With r2SCAN+rVV10, we obtain for SiO2-Y2O3 glass (molar ratio 91.9:8.1) (remark: a learned potential made the glass; this method failed its lab check; its conductivities tend to be low) an Allen-Feldman thermal conductivity at 100 K of 0.429 W/m·K, an Allen-Feldman thermal conductivity at 150 K of 0.588 W/m·K, an Allen-Feldman thermal conductivity at 200 K of 0.698 W/m·K, an Allen-Feldman thermal conductivity at 250 K of 0.778 W/m·K, an Allen-Feldman thermal conductivity at 400 K of 0.923 W/m·K and an Allen-Feldman thermal conductivity at 500 K of 0.977 W/m·K.
Calculations on monoclinic Ag2MgMnO4 (space group P2/m) with HSE yield a calculated band gap of 1.69 eV.
Calculations on tetragonal K3ReO4 (space group I-42m) with r²SCAN yield a K 3p orbital occupancy per atom of 6.0, a VBM-referenced center of mass of the occupied K 3p partial DOS of -13.26 eV, a Re 5d orbital occupancy per atom of 4.3, a VBM-referenced center of mass of the occupied Re 5d partial DOS of -4.18 eV, an O 2p orbital occupancy per atom of 4.9 and a VBM-referenced center of mass of the occupied O 2p partial DOS of -3.31 eV.
Calculations on holes in InAlO3 (space group Pnma) with r2SCAN with spin–orbit coupling yield a Seebeck coefficient at 300 K and a carrier concentration of 1e+18 cm⁻³ of 726 μV K⁻¹, a Seebeck coefficient at 300 K and a carrier concentration of 1e+19 cm⁻³ of 528 μV K⁻¹, a Seebeck coefficient at 300 K and a carrier concentration of 1e+20 cm⁻³ of 335 μV K⁻¹ and a Seebeck coefficient at 300 K and a carrier concentration of 1e+21 cm⁻³ of 168 μV K⁻¹.